Computed values

- AgTe2 in No. 164: rev-vdW-DF2 total spin moment 0.00 μB/formula unit
- Sr2YAg5Se6 in C2/m: r²SCAN net magnetic moment 0.00 μB/formula unit
- Cd7Hg7GdLiTe8Se8 in No. 1: r2SCAN+rVV10 (remark: the magnetic order is undecided) magnetic moment 7.00 μB/formula unit
- MgLaNaH6 in No. 143: r2SCAN+rVV10 net magnetic moment 0.00 μB per formula unit
- HfO2 in No. 194: HSE06+D3 total spin moment 0.00 μB per formula unit
- CdLa2Sb4 in No. 115: r²SCAN net magnetic moment per formula unit 0.00 μB
- MnGeO4 in I41md: r2SCAN+U net magnetic moment 0.00 μB/formula unit
- Re3S3SeTe2 in Cm: DFT-LDA magnetic moment per formula unit 0.00 μB